Within DFT (r2SCAN), MgCdHgTe$_3$ [Imm2] is found to have a unit-cell volume (Z = 2) of 418.0 Å³ and a volume per atom of 34.83 Å³.
Sc$_3$InGa$_2$N$_6$ [Pmmm] was studied in PET-MAD-S 1.6 (machine-learned potential), where its unit cell volume equals 131.9 Å³ and its number of atoms in the cell equals 12.
Within DFT (r2SCAN), InGa2N3 [Cmc21] is found to have a unit-cell volume (Z = 4) of 303.4 Å³.
Within PBE+D3(BJ), GeTe$_2$ (germanium ditelluride) [P4$_2$/nmc] is found to have a volume of the unit cell (6 atoms) of 183.6 Å³.
Within WC, Zn$_4$SSe$_2$Te [Pmm2] is found to have a unit cell volume of 187.0 Å³ and a number of formula units Z of 1.
Within MACE-MPA-0 (machine-learned potential), omega-titanium is found to have a volume of the unit cell (3 atoms) of 51.01 Å³.
Mg$_3$CdN$_2$I$_2$ [Cmm2] was studied in DFT (PBEsol), where its unit cell volume equals 352.5 Å³, its number of formula units Z equals 2 and its volume per atom equals 22.03 Å³.
Na$_3$CoNiO$_4$ [Cmcm] was studied in PBE+U, where its cell volume equals 479.2 Å³ and its number of atoms in the cell equals 36.
Within r2SCAN-L, Mo$_2$Si [I4/mmm] is found to have a volume of the conventional unit cell (6 atoms) of 87.40 Å³ and a volume per atom of 14.57 Å³.
AgRuCl$_4$ [P$\bar{1}$] was studied in r2SCAN+rVV10, where its unit-cell volume equals 133.9 Å³, its number of atoms in the cell equals 6 and its volume per atom equals 22.31 Å³.
Ba$_3$Ni$_4$Ge$_{12}$Si$_4$ [I4/mmm] was studied in DFT (PBE), where its unit cell volume equals 903.9 Å³ and its number of atoms in the cell equals 46.
Within DFT (PBEsol), KCu2VO4 [I-42m] is found to have a unit cell volume (Z = 2) of 198.1 Å³.